At the r2SCAN + SOC level, Na2LaAcTe4 in P2/m shows a valence-band spin splitting of 0.00 meV, a valence-band spin-splitting constant of 0.00 eV Å, an energy separation of the spin-split conduction bands of 0.00 meV and a spin-splitting parameter α of the conduction band of 0.00 eV Å. At the r2SCAN level, Sr2PtCuIn4 in Amm2 shows a DOS at the Fermi level (SOC included) of 0.40 per eV per atom. At the MS1 level, HfW$_3$Se$_7$Te in P3m1 shows a DOS within ~0.4 eV of E$_F$ of 0.148 states/eV per atom. At the r2SCAN level, a neutral Nb vacancy in Nb3Rh in Pm-3n (Nb-rich) shows a formation energy without structural relaxation of 3.25 eV and a change in total magnetic moment of 0.0 μ_B.